MgZn6Ga2 (space group Immm) by DFT (r2SCAN) → zinc 3d occupation number per atom 10, occupied Zn 3d band centre relative to EF -7.93 eV, gallium 4s occupation number per atom 1.6, occupied Ga 4s band centre relative to EF -6.42 eV, gallium 4p occupation number per atom 3.0, occupied Ga 4p band centre relative to EF -4.17 eV
In6GaSn5 (space group #71) by DFT (r2SCAN) → indium 5s occupation number per atom 1.3, occupied In 5s band centre relative to EF -4.57 eV, indium 5p occupation number per atom 1.6, occupied In 5p band centre relative to EF -3.84 eV, gallium 4s occupation number per atom 1.3, occupied Ga 4s band centre relative to EF -5.74 eV
ZnInF3 (space group Cmcm) by r2SCAN+rVV10 → fluorine 2p occupation number per atom 5.7, centre of gravity of the occupied F 2p states with respect to the top of the valence band -5.83 eV
Y2Pt3Ga5 (space group #36) by DFT (r2SCAN) → yttrium 4d occupation number per atom 2.1, occupied Y 4d band centre relative to EF -2.87 eV, platinum 5d occupation number per atom 8.9, occupied Pt 5d band centre relative to EF -3.77 eV, gallium 4s occupation number per atom 1.1, occupied Ga 4s band centre relative to EF -6.75 eV
C8H20I4N2Pb (space group #14) by r2SCAN+rVV10 → nitrogen 2p occupation number per atom 3.7, centre of gravity of the occupied N 2p states with respect to the top of the valence band -8.60 eV, hydrogen 1s occupation number per atom 0.6, centre of gravity of the occupied H 1s states with respect to the top of the valence band -5.89 eV, lead 6s occupation number per atom 2.0, centre of gravity of the occupied Pb 6s states with respect to the top of the valence band -7.02 eV
MnNiIr2 (space group #119) by DFT (r2SCAN) → manganese 3d occupation number per atom 5.6, occupied Mn 3d band centre relative to EF -2.98 eV, nickel 3d occupation number per atom 8.8, occupied Ni 3d band centre relative to EF -2.12 eV, iridium 5d occupation number per atom 8.0, occupied Ir 5d band centre relative to EF -3.64 eV
C12H14Cl4N4O2Pt (space group P-1) by r2SCAN+rVV10 → platinum 5d occupation number per atom 8.6, centre of gravity of the occupied Pt 5d states with respect to the top of the valence band -1.52 eV, carbon 2p occupation number per atom 2.4, centre of gravity of the occupied C 2p states with respect to the top of the valence band -5.82 eV, oxygen 2p occupation number per atom 4.7, centre of gravity of the occupied O 2p states with respect to the top of the valence band -3.50 eV
LaPd15Bi4 (space group #123) by DFT (r2SCAN) → bismuth 6s occupation number per atom 1.7, occupied Bi 6s band centre relative to EF -11.52 eV, bismuth 6p occupation number per atom 3.0, occupied Bi 6p band centre relative to EF -4.67 eV
CsKHgF6 (space group P3m1) by DFT (r2SCAN) → fluorine 2p occupation number per atom 5.6, centre of gravity of the occupied F 2p states with respect to the top of the valence band -1.69 eV
LaGa3 (space group #194) by DFT (r2SCAN) → lanthanum 5d occupation number per atom 2.3, occupied La 5d band centre relative to EF -2.16 eV, lanthanum 4f occupation number per atom 0.1, occupied La 4f band centre relative to EF -1.44 eV, gallium 4s occupation number per atom 1.1, occupied Ga 4s band centre relative to EF -5.82 eV
Ni5Ga2Sb (space group #139) by DFT (r2SCAN) → antimony 5s occupation number per atom 1.6, occupied Sb 5s band centre relative to EF -10.89 eV, antimony 5p occupation number per atom 3.5, occupied Sb 5p band centre relative to EF -5.23 eV
LaIn5 (space group Immm) by DFT (r2SCAN) → indium 5p occupation number per atom 1.8, occupied In 5p band centre relative to EF -3.01 eV
NiMn2O6 (space group #12) by r2SCAN+U+rVV10 → nickel 3d occupation number per atom 8.0, centre of gravity of the occupied Ni 3d states with respect to the top of the valence band -3.71 eV, manganese 3d occupation number per atom 4.8, centre of gravity of the occupied Mn 3d states with respect to the top of the valence band -3.80 eV, oxygen 2p occupation number per atom 4.8, centre of gravity of the occupied O 2p states with respect to the top of the valence band -2.92 eV
NiMn2Te3 (space group P21/m) by r2SCAN+rVV10 → nickel 3d occupation number per atom 8.9, occupied Ni 3d band centre relative to EF -2.11 eV, manganese 3d occupation number per atom 5.5, occupied Mn 3d band centre relative to EF -3.19 eV, tellurium 5s occupation number per atom 1.9, occupied Te 5s band centre relative to EF -11.43 eV
TiNbMo2 (space group #225) by DFT (r2SCAN) → titanium 3d occupation number per atom 2.8, occupied Ti 3d band centre relative to EF -1.41 eV, niobium 4d occupation number per atom 4.2, occupied Nb 4d band centre relative to EF -2.02 eV, molybdenum 4d occupation number per atom 5.3, occupied Mo 4d band centre relative to EF -1.80 eV
Ni5CoSe12 (space group C2/m) by r2SCAN+rVV10 → nickel 3d occupation number per atom 8.6, occupied Ni 3d band centre relative to EF -2.94 eV, cobalt 3d occupation number per atom 7.7, occupied Co 3d band centre relative to EF -1.81 eV, selenium 4p occupation number per atom 4.3, occupied Se 4p band centre relative to EF -3.66 eV
Ti2Ru3Ga (space group #123) by DFT (r2SCAN) → gallium 4p occupation number per atom 2.2, occupied Ga 4p band centre relative to EF -3.67 eV
Sc5Ir2 (space group #15) by DFT (r2SCAN) → scandium 3d occupation number per atom 1.8, occupied Sc 3d band centre relative to EF -1.96 eV, iridium 5d occupation number per atom 8.2, occupied Ir 5d band centre relative to EF -3.13 eV
C6H8CoO4 (space group #13) by r2SCAN+rVV10 → oxygen 2p occupation number per atom 4.7, centre of gravity of the occupied O 2p states with respect to the top of the valence band -4.70 eV
C22H23ClN2O3 (space group #1) by r2SCAN+rVV10 → nitrogen 2p occupation number per atom 3.4, centre of gravity of the occupied N 2p states with respect to the top of the valence band -4.08 eV, chlorine 3p occupation number per atom 5.0, centre of gravity of the occupied Cl 3p states with respect to the top of the valence band -3.47 eV
Nb3V5 (space group Cmmm) by DFT (r2SCAN) → niobium 4d occupation number per atom 4.3, occupied Nb 4d band centre relative to EF -1.82 eV, vanadium 3d occupation number per atom 4.0, occupied V 3d band centre relative to EF -1.39 eV
AuSbAs (space group #198) by DFT (r2SCAN) → arsenic 4s occupation number per atom 1.8, occupied As 4s band centre relative to EF -11.00 eV, arsenic 4p occupation number per atom 3.6, occupied As 4p band centre relative to EF -3.47 eV
Y2Ni4Ga3 (space group #64) by DFT (r2SCAN) → gallium 4p occupation number per atom 2.5, occupied Ga 4p band centre relative to EF -3.21 eV
Nb2RhGa3 (space group #194) by DFT (r2SCAN) → gallium 4p occupation number per atom 2.2, occupied Ga 4p band centre relative to EF -3.97 eV